Calculated properties

Within r2SCAN, RbK2LiH4 [Cmcm] is found to have an electron effective mass along [100] of 0.59 m₀, an electron effective mass along c of 0.73 m₀ and an electron effective mass along the b axis of 0.99 m₀.
Within r2SCAN, Ca3Mg2Cu4 [C2/m] is found to have a Ca 3d contribution to N(EF) in states per eV per Ca atom of 0.50 and a Cu 3d contribution to N(EF) in states per eV per Cu atom of 0.057.
The Mössbauer signal from 121Sb nuclei in Ti6GeSb2 [P-62m] was studied in r2SCAN, where its antimony isomer shift referenced to InSb equals 2.28 mm/s, its eQV_zz(Sb) equals -2.06 mm/s, its Vzz at the Sb nucleus equals 4.70 ×10²¹ V/m² and its EFG asymmetry parameter η at the Sb site equals 0.00.
AgZn2Ga [R3m] was studied in r2SCAN, where its occupation n_4p per Ga atom equals 2.6 and its centroid of the occupied Ga 4p PDOS (EF = 0) equals -4.39 eV.
AgAuS [P2_1/m] was studied in r2SCAN+rVV10, where its hole effective mass mh* normal to the (001) plane equals 0.13 m₀, its effective hole mass parallel to a equals 0.81 m₀ and its hole mass along the b-axis equals 1.2 m₀.
Within r2SCAN, Bi2PdO4 [P4/ncc] (at 600 K) is found to have a third-order anharmonic force in classically sampled thermal configurations as a percent of the harmonic force of 24, a four-phonon percentage of the total scattering rate of heat-carrying phonons of 11 and a percentage of lattice thermal conductivity from wave-like tunnelling of 14.
Within r2SCAN, Pd4NiAgSn2 [P4/nmm] is found to have a R(589 nm) of 53.74 %, a n(589 nm) of 1.928, an optical extinction coefficient at a wavelength of 589 nm of 2.846, a n(193 nm) of 1.618 and an optical extinction coefficient at a wavelength of 193 nm of 1.710.
Within r2SCAN+rVV10, Be2PoTe(110) surface [I-42d] is found to have a surface ionisation potential from a semi-local functional of 5.03 eV and a semilocal electron affinity χ = E_vac − EC of 3.15 eV.